Simulation summary

According to TASK, PdBaS₂ (space group Cmcm) ((001) biaxial strain, ε = -2%) has an electron band mass of 0.71 m_e.
According to r²SCAN+rVV10, BiCsP₂S₆ (space group P2₁) has an electron band mass of 6.00 m_e.
At the PBEsol level, Mg₃Hg₂S₄Se (space group I-4m2) shows an electron band mass of 0.16 m_e.
At the PBEsol level, Zn₅SSe₄ (space group I-4m2) shows an electron band mass of 0.11 m_e.
According to r2SCAN, MgCd2HgTe4 (space group Pm) has an electron band mass of 0.09 m_e.
At the r2SCAN level, BaZr(PO4)2 (space group P-3m1) shows an electron band mass of 0.98 m_e.
According to r2SCAN, K₂H₂P₂O₆·H₂O (space group P2₁/c) has an electron band mass of 1.00 m_e.
At the r2SCAN level, YGdCs₂O₄ (space group P-3m1) shows an electron band mass of 0.52 m_e.
At the SCAN level, LiLuS2 (space group R-3m) shows an electron band mass of 0.44 m_e.
According to PBEsol, LiZrPdGa (space group F-43m) has an electron band mass of 1.16 m_e.
According to HISS, CsHSe (space group P2₁/m) has an electron band mass of 0.37 m_e.
According to PBEsol, LaAcCs₂Se₄ (space group P2/m) (remark: doubtful) has an electron band mass of 0.53 m_e.
According to r²SCAN+D3(BJ), SnBr2I2 (space group C2/c) has an electron band mass of 0.93 m_e.
At the r²SCAN+U level, CeCm(PO4)2 (space group I-4m2) shows an electron band mass of 27.00 m_e.
At the SCAN+rVV10 level, SnCa₄GeS₆ (space group C2/m) (remark: doubtful) shows an electron band mass of 0.19 m_e.
At the r²SCAN+rVV10 level, Sn₂In₂RbCl₇ (space group Imm2) shows an electron band mass of 1.70 m_e.